Calculated properties

| Formula | Symmetry | Theory | Wavelength (dip in reflectance) [nm] | Reflectance (dip in reflectance) [%] |
|---|---|---|---|---|
| MgPtSi | Pnma | r2SCAN meta-GGA | 390 | 33 |
| Hf3Mn2Zn | P4/mmm, no. 123 | r2SCAN meta-GGA | 500 | 41 |
| Zr4Ag5 | I4/mmm, no. 139 | r2SCAN meta-GGA | 720 | 56 |
| Sc3NiPd2 | P4/mmm, no. 123 | r2SCAN meta-GGA | 440 | 28 |
| La3Pt4In2Ge2 | P-3m1, no. 164 | r2SCAN meta-GGA | 400 | 38 |
| Ca2MgAu4Sn3 | P-4m2 | r2SCAN meta-GGA | 540 | 49 |
| Zr3AuAl3Si2 | P-62m | r2SCAN meta-GGA | 440 | 47 |
| Ge3Te4 | R-3m, no. 166 | r2SCAN+rVV10 | 480 | 54 |
| TaFe3 | Fm-3m | r2SCAN meta-GGA | 400 | 45 |
| Y3Ni2Sn4 | C2/m, no. 12 | r2SCAN meta-GGA | 630 | 44 |
| Y2Zn7Ga | P-4m2, no. 115 | r2SCAN meta-GGA | 390 | 46 |
| GeIrO4 | Cmmm, no. 65 | r2SCAN meta-GGA | 720 | 8 |
| Sc4PdPtCu2 | R-3m, no. 166 | r2SCAN meta-GGA | 440 | 22 |
| Y2Au3Zn4Ga | P-4m2, no. 115 | r2SCAN meta-GGA | 420 | 40 |
| MgSc2S3 | Pnma, no. 62 | r2SCAN meta-GGA | 470 | 4 |
| CaNi3ZnC | P6/mmm | r2SCAN meta-GGA | 700 | 48 |
| Ba3Mg2Zn4 | C2/m, no. 12 | r2SCAN meta-GGA | 520 | 47 |
| BaSr2CaZn | P4/mmm, no. 123 | r2SCAN meta-GGA | 530 | 51 |
| SrPdSn | Pnma, no. 62 | r2SCAN meta-GGA | 500 | 43 |
| Y4CuZn3 | P4/mmm, no. 123 | r2SCAN meta-GGA | 400 | 44 |
| Ba2SrZn3 | P4/mmm, no. 123 | r2SCAN meta-GGA | 670 | 57 |
| LaYPS | R3m | r2SCAN meta-GGA | 700 | 3 |
| Sr2NiFeO6 | Fm-3m, no. 225 | r2SCAN+U | 630 | 21 |
| LiCrAsO | Pmma, no. 51 | r2SCAN meta-GGA | 570 | 30 |